When Ca2Sc2S5 (Cmcm) is calculated with r²SCAN+rVV10, the net moment is 0.00 μB per atom.